Computed values

formula, space group, method, result
Ga2SbCl, P-6m2, DFT-LDA, cell volume 206.6 Å³; number of atoms in the cell 8
Zr2Ag, "I4/mmm, #139", r2SCAN meta-GGA, volume of the conventional unit cell 127.8 Å³; number of atoms in the cell 6
In3GaN4, "P3m1, #156", PET-OMat-S (machine-learned potential), unit cell volume (8 atoms) 120.1 Å³
Si3C2Ge, "P3m1, #156", PET-OMat-S (machine-learned potential), unit cell volume 159.3 Å³; number of atoms in the cell 12
thortveitite (Sc2Si2O7), -, r²SCAN+rVV10, volume of the unit cell 251.5 Å³; number of atoms in the cell 22
WMo2Al, "Ama2, #40", GGA-PBEsol, unit-cell volume 239.9 Å³; number of atoms in the cell 16
Rb2HfTe3O12, "R-3m, #166", r2SCAN meta-GGA, volume of the conventional unit cell (hexagonal axes) 816.5 Å³; number of atoms in the cell 54
Ga3As2Sb, "Cm, #8", GGA-PBEsol, conventional cell volume (24 atoms) 590.0 Å³